1. C15H16ClNO2S in P-1: r2SCAN+rVV10 C 2p orbital occupancy per atom 2.9, centroid of the occupied C 2p PDOS (E_VBM = 0) -4.38 eV, H 1s orbital occupancy per atom 0.7, centroid of the occupied H 1s PDOS (E_VBM = 0) -5.07 eV, O 2p orbital occupancy per atom 4.8, centroid of the occupied O 2p PDOS (E_VBM = 0) -3.51 eV
2. Ni2SrZn2 in #70: r²SCAN Ni 3d orbital occupancy per atom 9.1, normalized first moment of the occupied Ni 3d projected density of states about EF -1.59 eV, Zn 3d orbital occupancy per atom 10, normalized first moment of the occupied Zn 3d projected density of states about EF -7.22 eV
3. PuPtH6 in R-3m: r²SCAN H 1s orbital occupancy per atom 1.1, normalized first moment of the occupied H 1s projected density of states about EF -6.05 eV
4. Ag3AuO2 in #166: r²SCAN Ag 4d orbital occupancy per atom 9.7, centroid of the occupied Ag 4d PDOS (E_VBM = 0) -3.49 eV, Au 5d orbital occupancy per atom 9.4, centroid of the occupied Au 5d PDOS (E_VBM = 0) -3.47 eV, O 2p orbital occupancy per atom 5.1, centroid of the occupied O 2p PDOS (E_VBM = 0) -4.73 eV
5. Au2GaMg in #194: r²SCAN Au 5d orbital occupancy per atom 9.7, normalized first moment of the occupied Au 5d projected density of states about EF -5.23 eV, Ga 4s orbital occupancy per atom 1.5, normalized first moment of the occupied Ga 4s projected density of states about EF -6.62 eV, Ga 4p orbital occupancy per atom 2.7, normalized first moment of the occupied Ga 4p projected density of states about EF -3.77 eV
6. ordered Mg1.5Zn2.5Ga in #15: r²SCAN Zn 3d orbital occupancy per atom 10, normalized first moment of the occupied Zn 3d projected density of states about EF -7.91 eV, Ga 4s orbital occupancy per atom 1.7, normalized first moment of the occupied Ga 4s projected density of states about EF -6.27 eV, Ga 4p orbital occupancy per atom 3.2, normalized first moment of the occupied Ga 4p projected density of states about EF -3.45 eV
7. Cu3ZnNi4O12 in Im-3: r2SCAN+U Cu 3d orbital occupancy per atom 9.1, normalized first moment of the occupied Cu 3d projected density of states about EF -4.22 eV, Zn 3d orbital occupancy per atom 10, normalized first moment of the occupied Zn 3d projected density of states about EF -5.52 eV, Ni 3d orbital occupancy per atom 8.0, normalized first moment of the occupied Ni 3d projected density of states about EF -3.83 eV
8. Cs4PbO4 in P21/c: r2SCAN+rVV10 O 2p orbital occupancy per atom 5.1, centroid of the occupied O 2p PDOS (E_VBM = 0) -0.72 eV
9. ErF4Tl in #63: r²SCAN F 2p orbital occupancy per atom 5.6, centroid of the occupied F 2p PDOS (E_VBM = 0) -2.65 eV
10. Ca2CoNPd in #123: r²SCAN Co 3d orbital occupancy per atom 7.7, normalized first moment of the occupied Co 3d projected density of states about EF -2.43 eV, Pd 4d orbital occupancy per atom 9.7, normalized first moment of the occupied Pd 4d projected density of states about EF -2.50 eV, N 2p orbital occupancy per atom 4.5, normalized first moment of the occupied N 2p projected density of states about EF -4.38 eV
11. Au3GaSn in #11: r²SCAN Sn 5s orbital occupancy per atom 1.6, normalized first moment of the occupied Sn 5s projected density of states about EF -7.39 eV, Sn 5p orbital occupancy per atom 2.7, normalized first moment of the occupied Sn 5p projected density of states about EF -3.78 eV
12. Ba3LaO4 in #12: r²SCAN Ba 5p orbital occupancy per atom 5.8, normalized first moment of the occupied Ba 5p projected density of states about EF -14.10 eV, La 5d orbital occupancy per atom 1.4, normalized first moment of the occupied La 5d projected density of states about EF -4.18 eV, La 4f orbital occupancy per atom 0.2, normalized first moment of the occupied La 4f projected density of states about EF -4.08 eV